{"formula": "rhombohedral barium titanate (11-20) covered by silica(100) [P41212]", "xc": "r2SCAN+rVV10", "minimum distance across the interface d_min [Å]": 1.60}
{"formula": "InCuSm", "sg": "P-62m, hexagonal", "xc": "r²SCAN", "a-axis resistivity at 300 K [μΩ-cm]": 56, "c-axis resistivity at 300 K [μΩ-cm]": 23}
{"formula": "TaTiCo3Cu", "sg": "R3m", "xc": "HSE", "remark": "doubtful: the cells may be in different spin or electronic states, so their differences needn't come from the stated change", "DOS within ~0.2 eV of EF [states/eV per atom]": 0.593}
{"formula": "TiNi2Si2Bi", "sg": "P4mm", "xc": "r²SCAN", "V/N [Å^3/atom]": 16}
{"formula": "AlInNi2O5", "sg": "C2/m, monoclinic", "xc": "r2SCAN+U", "formation energy from the elements [eV per atom]": -2.0}
{"formula": "SnNi2Ca", "sg": "Pmma, orthorhombic", "xc": "r²SCAN", "imaginary dielectric function ε2 (interband only) at 0.5 eV": 75, "imaginary dielectric function ε2 (interband only) at 0.75 eV": 55, "imaginary dielectric function ε2 (interband only) at 1 eV": 33, "imaginary dielectric function ε2 (interband only) at 1.25 eV": 22, "imaginary dielectric function ε2 (interband only) at 1.5 eV": 18, "imaginary dielectric function ε2 (interband only) at 2 eV": 13}
{"formula": "SrGeS3", "sg": "Pm-3m, cubic", "xc": "SCAN", "DOS within ~0.2 eV of EF [states/eV per atom]": 0.460}
{"formula": "WBa2O5", "sg": "C2/c, monoclinic", "xc": "r²SCAN", "Debye temperature (elastic) [K]": 317.7}
{"formula": "cubic SnNb3", "xc": "r²SCAN", "magnetic polarization J [T]": 0.081, "electron spin polarisation at εF [%]": -19}
{"formula": "Dy3LaS6", "sg": "P21/m, monoclinic", "case": "at 300 K", "xc": "r²SCAN", "κL,a [W/(m K)]": 2.5, "κL along b [W/(m K)]": 4.2, "lattice part of the thermal conductivity along c [W/(m K)]": 3.3}
{"formula": "Ca4Ag2Ga", "sg": "R-3m", "case": "(0001) surface, 8.3 Å film", "xc": "DFT-LDA", "DOS within ~0.2 eV of EF [states/eV per atom]": 0.717}
{"formula": "Ru2MgO6", "sg": "P-31m, trigonal", "xc": "r²SCAN", "average on-site IFC (Mg) [N/m]": 103, "average on-site IFC (Ru) [N/m]": 463, "average on-site IFC (O) [N/m]": 213}
{"formula": "Y6BiSe4", "sg": "Cmcm", "xc": "r2SCAN+rVV10", "occupied Se 4p band center relative to the Fermi level [eV]": -5.06}
{"formula": "Na2RhF5", "sg": "Cmcm", "xc": "r2SCAN + SOC", "valence-band spin splitting [meV]": 0.00, "k-linear spin-splitting coefficient of the valence band [eV Å]": 0.00, "conduction-band spin splitting [meV]": 0.00, "conduction-band spin-splitting constant α [eV Å]": 0.00}
{"formula": "Ga2RuSc5", "sg": "Pbam, orthorhombic", "xc": "r²SCAN", "plasma energy [eV]": 2.34, "rms Fermi velocity ⟨v_F²⟩^(1/2) [×10⁵ m/s]": 2.52, "interconnect figure of merit ρλ [×10⁻¹⁶ Ω m²]": 24.4, "ωp,min [eV]": 2.18, "maximum Drude plasma frequency [eV]": 2.54, "resistivity × MFP along the best axis [×10⁻¹⁶ Ω m²]": 21.4}
{"formula": "Mo2W", "sg": "Cmcm, orthorhombic", "xc": "r²SCAN", "imaginary dielectric function ε2 (interband only) at 0.5 eV": 31, "imaginary dielectric function ε2 (interband only) at 0.75 eV": 25, "imaginary dielectric function ε2 (interband only) at 1 eV": 23, "imaginary dielectric function ε2 (interband only) at 1.25 eV": 19, "imaginary dielectric function ε2 (interband only) at 1.5 eV": 21, "imaginary dielectric function ε2 (interband only) at 2 eV": 29}
{"formula": "Mn3O4", "sg": "I41/amd, tetragonal", "case": "ion: H, by: interstitial, directions: 3", "xc": "a search for hops corrected in HSE06 (with a learned potential, which alone relaxed some or all structures)", "HSE06 3D percolation barrier for interstitial H migration [eV]": 0.37}
{"formula": "W2GaLiO8", "sg": "P2/c, monoclinic", "case": "substitutional N impurity at the O site (N_O), site 4g at 0.39 0.12 0.91", "xc": "HSE", "remark": "further charges may be stable", "(0/1-) acceptor level above the valence band [eV]": 1.95, "(0/1-) acceptor level below the conduction band [eV]": 2.73}
{"formula": "MgO", "sg": "Fm-3m", "case": "Mg vacancy", "xc": "r²SCAN", "(2+/1+) double donor level above the valence band [eV]": -0.37, "(1+/0) donor level above the valence band [eV]": -0.09, "(0/1-) acceptor level above the valence band [eV]": 0.28, "(1-/2-) double acceptor level above the valence band [eV]": 0.66}
{"formula": "MgZn5S2Se4", "sg": "Cm", "case": "-0.5% uniaxial strain along [001]", "xc": "MACE-MPA-0 (machine-learned potential)", "V/N [Å^3/atom]": 23}
{"formula": "InAu2Ag", "sg": "Cmc21, orthorhombic", "xc": "HSE", "DOS within ~0.2 eV of EF [states/eV per atom]": 0.235}
{"formula": "B3 AlSb", "case": "gap: HSE06, wavelength: 775, thickness: 500", "xc": "r2SCAN with independent particles and HSE06's gap, where absorption reaches 1 per μm", "remark": "by direct transitions alone, 0.98 eV above the indirect gap", "optical absorption edge taken at α = 1 μm⁻¹ [eV]": 2.68}
{"formula": "GaIn4", "sg": "P4/nbm, tetragonal", "xc": "r²SCAN", "formation energy from the elements [eV per atom]": 0.0}
{"formula": "Pt3Cu8", "sg": "C2/m", "xc": "r²SCAN", "(ρλ)_max (worst transport axis) [×10⁻¹⁶ Ω m²]": 13.4}